Compound & Space group & System & lab value & Method & Remark & Result \\
\hline
Al11O15N & P1, no. 1 & Mg incorporated on the Al sublattice, site at 0.53 0.0 0.48, multiplicity 1, Wyckoff letter a & - & r2SCAN with HSE06 band edges & - & number of unpaired electrons in the 0 charge state 1; number of unpaired electrons in the -1 charge state 0.00 \\
Mg2B2O5 & P21/c & - & - & r2SCAN & - & electron polaron coupling constant α 2.05; electron-polaron binding energy Eb 179 meV; polaron mass for electrons 0.72 m0; mean LO phonon frequency ωLO 85 meV \\
InAlP2 & P-4m2 & interstitial P, in the growth that favours it most & - & r2SCAN with HSE06 band edges & - & charge-state +3 formation energy (EF at the VB maximum) 1.87 eV; charge-state +2 formation energy (EF at the VB maximum) 2.21 eV; charge-state +1 formation energy (EF at the VB maximum) 1.86 eV; charge-state 0 formation energy (EF at the VB maximum) 2.91 eV; charge-state -1 formation energy (EF at the VB maximum) 4.26 eV \\
YScZr2N4 & Imma & - & - & r2SCAN & - & Y-site Vzz 1.57 ×10²¹ V/m²; asymmetry parameter η of the Y EFG tensor 0.30; Sc-site Vzz -0.34 ×10²¹ V/m²; asymmetry parameter η of the Sc EFG tensor 0.75; unsigned quadrupole coupling constant (QCC) of Sc 1.82 MHz; highest-frequency Sc NQR line 0.366 MHz \\
P4/nmm ZrSiSe(001) on I-42m Cu2HgSiTe4(110) & - & - & - & r2SCAN+rVV10 & - & shortest interatomic distance across the interface 2.35 Å; interface dipole barrier -0.0684 eV \\
Sc2Au6In & C2/m, no. 12 & - & - & r2SCAN & - & imaginary dielectric function ε2 (interband only) at 0.5 eV 66; imaginary dielectric function ε2 (interband only) at 0.75 eV 43; imaginary dielectric function ε2 (interband only) at 1 eV 31; imaginary dielectric function ε2 (interband only) at 1.25 eV 28; imaginary dielectric function ε2 (interband only) at 1.5 eV 23; imaginary dielectric function ε2 (interband only) at 2 eV 18 \\
SrV10O15 & Cmce, no. 64 & under uniaxial strain of +3% in the [010] direction & - & PBEsol & - & distance from O to its farthest first-shell neighbor 2.188 Å; average lateral strain -1.218 % \\
Pa2Se4Cl & Ima2, no. 46 & - & - & r2SCAN+rVV10 & - & Drude plasma frequency 0.33 eV; vF,rms 0.78 ×10⁵ m/s; product of electrical resistivity ρ and carrier mean free path λ 400 ×10⁻¹⁶ Ω m²; plasma frequency along the direction where it is lowest 0.21 eV; largest principal plasma frequency 0.45 eV; ρ × λ (best axis) 274 ×10⁻¹⁶ Ω m² \\
MnP-type NiSi & Pnma & +1% uniaxial strain along [100] & - & HSE06 & - & lowest q = 0 optical phonon frequency ν_opt (minus sign if imaginary) 159.1 cm-1 \\
SiB2CS2 & R3m & - & - & HSE06 & - & theoretical direct gap Eg^dir 4.22 eV \\
YMn7O12 & Im-3 & - & - & r2SCAN+U & - & Drude plasma frequency 2.44 eV; vF,rms 3.90 ×10⁵ m/s; product of electrical resistivity ρ and carrier mean free path λ 35.5 ×10⁻¹⁶ Ω m²; current spin polarisation P 100 % \\
salesite (Cu(IO3)(OH)) & - & - & refractive index = 2.07 (salesite, at 589 nm, single value) & HSE06 & - & electronic contribution to the dielectric constant 3.88; refractive index 1.97; Δn 0.287; reflectance in the transparent region below the gap 0.107; clamped-ion polarisability 9.69 Å³ per formula unit \\
KYTe2 & P-3m1, no. 164 & - & - & SG4 & - & static dielectric constant 13.5 \\
Hf4ZrCu & P4/mmm, no. 123 & - & - & r2SCAN & - & Hf–Cu nearest-neighbor distance 2.83 Å; nearest-neighbour spacing d(Hf–Hf) 3.09 Å; nearest-neighbour spacing d(Zr–Zr) 3.15 Å \\
Fm-3m Pb(100) on I41md NbAs(001) & - & - & - & r2SCAN+rVV10 & - & shortest interatomic distance across the interface 3.13 Å \\
FeSeS & P21/c, no. 14 & - & - & r2SCAN shifted to the HSE06 gap & - & refractive index n for 589 nm light polarised at 52° to the c axis 3.98; b-axis refractive index at 589 nm 4.24; index of refraction at 589 nm along a principal axis tilted 36° from a 4.55 \\
HfMoTc2 & Fm-3m, no. 225 & - & - & G0W0@r2SCAN & - & τe at 2 eV (G₀W₀) 11.1 fs; mean free path for inelastic scattering of 2 eV electrons at the G0W0 level 4.4 nm; mean free path for inelastic scattering of 5 eV electrons at the G0W0 level 0.9 nm; hot-hole lifetime at 2 eV (G0W0) 17.6 fs; hole IMFP at 2 eV (G0W0) 7.5 nm \\
zinc-blende SiGe & - & Si vacancy defect neighboring B incorporated on the Si sublattice, atomically ordered alloy & - & HSE06 & B_Si–v_Si(-3) can rearrange into a lower defect; B_Si–v_Si can rearrange into a lower defect & (3-/2-) thermodynamic transition level above the valence band edge 1.00 eV; (3-/2-) thermodynamic transition level below the conduction band edge 0.09 eV \\
K4As2Se5 & P21/c, no. 14 & - & - & r2SCAN+rVV10 & - & mh* (∥ b) 1.4 m0; effective mass of holes at 12° to the c-axis 2.2 m0; hole effective mass at 12° from the a* axis 11 m0 \\
O3-NaCrO2 & - & face: (0 0 1) & - & r2SCAN & - & minimum surface energy among terminations of the (001) plane 1.31 J/m^2; work function of the most stable (001) termination 1.99 eV \\
(1 1 0)-oriented K2CuF4 surface & Cmce, no. 64 & terminated by F over KF, from the bulk band edges & - & r2SCAN & - & surface ionization energy 5.36 eV \\
Sr3As4 (110) [Fdd2]/Pb2ZrTiO6 (110) [I4mm] [perovskite (100)] junction & - & - & - & r2SCAN+rVV10 & - & separation work 1.06 J/m^2; shortest interatomic distance across the interface 2.55 Å; interface dipole barrier 0.25 eV \\
CaAl2Ga4 & I4/mmm & - & - & PET-MAD-S 1.6 (machine-learned potential) & - & E_f -0.14 eV atom⁻¹ \\
ScZrRuCu & P4mm & - & - & r2SCAN & - & elastic modulus c11 227 GPa; elastic modulus c12 91.7 GPa; elastic modulus c13 90.1 GPa; elastic modulus c33 182 GPa; elastic modulus c44 51.1 GPa; elastic modulus c66 54.8 GPa \\
Ga8TeSe4S3 & P3m1, no. 156 & - & - & PET-OMAD-S+D3(BJ) (machine-learned potential) & without LO-TO splitting & ω_max(Γ) 329 cm-1 \\
SrMg3SnN4 & Cm, no. 8 & - & - & r2SCAN & - & B0 106 GPa \\
K3Sb (0001) [P63/mmc]/Ba4Ta2O9 (0001) [P63/m] junction & - & - & - & r2SCAN+rVV10 & - & separation work 1.03 J/m^2; shortest interatomic distance across the interface 2.62 Å; interface dipole barrier 0.579 eV \\
LaRhF6 & Fm-3m & - & - & r2SCAN & has imaginary modes & electronic contribution to the dielectric constant 2.37; vibrational part of the static dielectric constant 2.80; refractive index 1.54; Δn 0.000; reflectance in the transparent region below the gap 0.045; clamped-ion polarisability 11.8 Å³ per formula unit \\
Bi2SnS4 & R-3m, no. 166 & - & - & r2SCAN+rVV10 & - & rigidity modulus 23 GPa; Young's modulus E 58 GPa \\
GaAl3As2PSb & Pm, no. 6 & ε_biax = -0.5% in the (001) plane & - & PET-OMAD-S (machine-learned potential) & - & lowest q = 0 optical phonon frequency ν_opt (minus sign if imaginary) 48.20 cm-1 \\
SrCa2MgPd & P4/mmm, no. 123 & - & - & r2SCAN & - & bare Drude plasma energy 3.64 eV; lowest unscreened intraband plasma energy over electric-field directions 3.44 eV; lowest plasmon energy ħω_pl 7.62 eV; plasmonic quality factor −ε1/ε2 at 633 nm 1.0; solar absorptance αs (opaque) 36 %; T_lum (film thickness 10 nm) 52 % \\
MgBeSe2 & Cm, no. 8 & calculated at 600 K & - & r2SCAN & - & median mean free path of heat carriers 43 nm; median velocity of the phonons responsible for heat conduction 2.6 km s⁻¹; median lifetime of heat-carrying phonons 15 ps \\